Computed values

When intermetallic RuAl2 [I4/mmm, no. 139] is calculated with r²SCAN, the unit-cell volume is 82.32 Å³ and the number of formula units Z is 2. We ran PET-MAD-S 1.6 (machine-learned potential) on Cd2GeSiAs4 [I-42m] and found that its cell volume (16 atoms) is 396.3 Å³. We ran r²SCAN on Na2PbCl6 (sodium lead chloride) [P-3m1, no. 164] (remark: doubtful: two programs disagree under PBEsol) and found that its unit cell volume (Z = 1) is 278.9 Å³ and its volume per atom is 30.99 Å³. We ran PET-OMAD-S (machine-learned potential) on ScAlN2 (scandium aluminum nitride) [C2/m, no. 12] and found that its cell volume is 157.0 Å³ and its number of formula units Z is 4. We ran rev-vdW-DF2 on TaMo3S7Te [P3m1, no. 156] and found that its conventional cell volume (Z = 1) is 228.1 Å³. We ran GGA-PBE on NiPtGeSi [Pm, no. 6] and found that its cell volume (8 atoms) is 116.2 Å³. We ran r²SCAN on intermetallic La10Ag8ZnCu [I4/mmm, no. 139] and found that its volume of the conventional unit cell is 1091 Å³ and its number of atoms in the cell is 40. When intermetallic Ti2Rh3Sn2 [R3m, no. 160] is calculated with r²SCAN, the cell volume (hexagonal axes, Z = 3) is 358.5 Å³. We ran r²SCAN on RbKBa4Bi2O10 [C2/m, no. 12] and found that its unit cell volume is 682.0 Å³ and its number of atoms in the cell is 36. We ran r²SCAN on intermetallic Ba3Sr12Mg [P4/mmm, no. 123] and found that its cell volume V (16 atoms) is 892.8 Å³ and its volume per atom is 55.80 Å³. When Sc5Si3 (scandium silicide) [P63/mcm, no. 193] is calculated with MACE-MPA-0 (a learned potential that was trained on PBE), at its own relaxed structure and not DFT's, the cell volume V (16 atoms) is 316.3 Å³. When Al5Sb4P [I-4, no. 82] is calculated with r2SCAN+rVV10, the unit cell volume (20 atoms) is 543.0 Å³.